Simulation summary

r2SCAN shifted to the HSE06 gap predicts that Nb2O2(Se2O5)(SeO3)2 (space group Pc) has a refractive index in the long-wavelength limit of 2.04, a clamped-ion dielectric permittivity ε(∞) of 4.17, a refractive index n (λ = 589 nm) of 2.11, a static electronic birefringence of 0.093, a double refraction for 589 nm light of 0.107 and a ν<sub>d</sub> of 23.
r2SCAN shifted to the HSE06 gap gives Ba<sub>2</sub>PO<sub>3</sub>N (space group Pnma) a refractive index in the long-wavelength limit of 1.88, a clamped-ion dielectric permittivity ε(∞) of 3.54, a refractive index n (λ = 589 nm) of 1.91, a static electronic birefringence of 0.015, a double refraction for 589 nm light of 0.016 and a ν<sub>d</sub> of 42.
r2SCAN shifted to the HSE06 gap predicts that CsKHgO<sub>2</sub> (space group I4mm) has a refractive index in the long-wavelength limit of 1.80, a clamped-ion dielectric permittivity ε(∞) of 3.25, a refractive index n (λ = 589 nm) of 1.85, a static electronic birefringence of 0.319, a double refraction for 589 nm light of 0.368 and a ν<sub>d</sub> of 23.